Simulation summary

- WLaC2 in #62: r2SCAN density of states at the Fermi energy 0.29 per eV per atom
- CdK2SbH in #11: vdW-DF2 volume per atom 31.3 Å3/atom
- amorphous ZrO2 with a crystalline Ti3ZrC4 overlayer: r2SCAN with HSE06 band edges (remark: a learned potential made the glass; doubtful) p-type Schottky barrier height 3.32 eV
- δ-NbN(100)/YScO3(001) interface: r2SCAN+rVV10 with HSE06 band edges (remark: this method failed a lab check: a barrier's change between two metals on one substrate) n-type Schottky barrier height 2.22 eV, p-type Schottky barrier height 4.09 eV
- Zr4C2SbTe in #187: rev-vdW-DF2 enthalpy of formation -0.95 eV/atom
- Sr3Cu2O5 in Immm: r2SCAN root-mean-square displacement of strontium atoms along a at 298 K 0.073 Å, root-mean-square displacement of strontium atoms along b at 298 K 0.075 Å, rms displacement of Sr along c at 298 K 0.070 Å, root-mean-square displacement of copper atoms along a at 298 K 0.082 Å, root-mean-square displacement of copper atoms along b at 298 K 0.062 Å, rms displacement of Cu along c at 298 K 0.062 Å
- Rb6H5Cl in #12: HSE06 calculated band gap 4.40 eV
- spinel magnesium scandium sulfide, Sc_i: r2SCAN with HSE06 band edges (remark: further charges may be stable) number of unpaired electrons in the +3 charge state 0.00, number of unpaired electrons in the +2 charge state 1, number of unpaired electrons in the +1 charge state 0.00, number of unpaired electrons in the 0 charge state 1
- Tl(0001) on TiSi(110) (FeB structure): r2SCAN+rVV10 interface separation energy 1.25 J m⁻², work of adhesion Wad (at most 2γ_metal) 0.94 J m⁻², angle of contact 0 °, interfacial separation 2.05 Å
- CaLa2ZrSe6 in Pnnm: r2SCAN mass per unit volume 5.66 g/cm³, energy relative to the most stable decomposition products 119 meV per atom, E_coh 5.09 eV/atom
- SiSe (silicon monoselenide) in #5: r2SCAN+rVV10 enthalpy of formation -0.34 eV/atom
- SnZnSr2O5 in #36: r2SCAN ε(0) 14.5
- Ca2MgWO6 in P21/c, Mg on W's site: r2SCAN with HSE06 band edges (remark: further charges may be stable) zero-phonon transition energy for electron capture by the q = -1 defect 2.79 eV, reorganisation energy λ for electron capture by a centre of charge -1 0.72 eV, mean energy of the phonons coupled to electron capture by a center of charge -1 53 meV, lower bound to the Huang-Rhys S factor for electron capture at a centre in charge state -1 13.5, classical barrier for nonradiative electron capture in the -1 charge state 1.50 eV, PL peak position for radiative electron capture by the -1 charge state 2.07 eV
- InBiNa2I6 in #146: r2SCAN+rVV10 E_above_hull 44 meV per atom, E_coh 2.48 eV/atom, mass per unit volume 4.65 g/cm³, DFT+SOC formation energy -0.819 eV/atom
- Zn3GaAl in P63mc: r2SCAN plasma energy ħω_p 9.03 eV, vF,rms 13.0 ×10⁵ m/s, bulk resistivity × electron mean free path 8.28 ×10⁻¹⁶ Ω m², minimum plasma frequency 8.72 eV, highest plasma frequency ωp in any direction 9.61 eV, electrical resistivity times electron mean free path (ρ·λ) for transport along the best axis 8.13 ×10⁻¹⁶ Ω m²
- VPd2 in Immm: r2SCAN net spin moment 0.00 μB per atom